Computed values

Zn3TeSe2 (space group Cc) was studied in r2SCAN and r2SCAN+rVV10, where its highest LO frequency of the IR-active modes equals 242 cm⁻¹.
an InGa₃O₆(011) slab (space group P-1, no. 2) (top layer Ga, then O) was studied in r2SCAN meta-GGA, where its outward shift δz of outer Ga atoms with respect to mid-slab equals -0.65 angstrom.
ZnNi₂O₄ (space group I4₁/a, no. 88) was studied in r2SCAN+U, where its phonon mean free path at 50% cumulative lattice thermal conductivity at room temperature (BTE, r2SCAN+U) equals 111.5 nm and its four-phonon contribution to the total scattering rate of heat-carrying phonons at room temperature (BTE, r2SCAN+U) equals 2.6 %.
RbLiPr₂S₄ (space group Cmcm, no. 63) was studied in r2SCAN+rVV10, where its hole eff. mass (c direction) equals 0.78 m_e, its hole effective mass along the a axis equals 2.7 m_e and its hole mass along the b-axis equals 5.8 m_e.
RbK2GdTa2O8 (space group P-3m1) was studied in r2SCAN meta-GGA, where its Gd spin moment magnitude (with SOC) equals 6.83 μB and its total spin moment M_spin with spin–orbit coupling (SOC) equals 6.97 μB per formula unit.
Within r2SCAN meta-GGA, ScTaOs₂ (space group Fm-3m, no. 225) is found to have a bulk elastic modulus of 249 GPa.
a Tl₄In₂Se₅(120) slab (space group Pna2₁, no. 33) was studied in r2SCAN+rVV10 (remark: perhaps lowered by a distortion), where its surface energy equals 0.4 J/m².
Within HSE06 hybrid DFT, Gd₂Ge₂O₇ (space group P1, no. 1) is found to have a calculated electronic band gap of 5.5 eV.
MgCdZn₄Se₆ (space group P3m1, no. 156) was studied in r2SCANh, where its calculated Eg^dir equals 2.060 eV.
Within r2SCAN+rVV10, Tl₂O₂BrCl (space group Pmm2, no. 25) is found to have an atomic volume of 22 Å^3/atom.
Mn₂CrI₄Br₂ (space group C2/m, no. 12) was studied in r2SCAN meta-GGA, where its elastic shear modulus equals 7 GPa and its modulus of elasticity in tension equals 17 GPa.
The (11-20) surface of CdHg3Te4 (space group R3m) (6.9 Å film) was studied in HISS, where its calculated electronic band gap equals 1.8 eV.
Ca₃InO (space group Pm-3m, no. 221) was studied in DFT (PBEsol), where its lowest zone-center optical phonon frequency (negative if imaginary) equals 116.7 cm⁻¹, its λep equals 0.390 and its electronic mean free path ℓ at room temperature equals 4.643 nm.
BaLi₂SiS₃Se (space group P1, no. 1) was studied in HSE06 hybrid DFT, where its calculated electronic band gap equals 3.5 eV.
Mn₂Pd₈In (space group C2/m, no. 12) was studied in r2SCAN meta-GGA, where its logarithmic derivative of the magnetic moment with respect to volume equals 0.33 and its bulk modulus of elasticity equals 157 GPa.
Within r2SCAN meta-GGA, TiV₂B₄ (space group Immm, no. 71) is found to have an avg. Bader vol. (Ti) of 7.9 Å³, an avg. Bader vol. (V) of 9.1 Å³ and an avg. Bader vol. (B) of 8.8 Å³.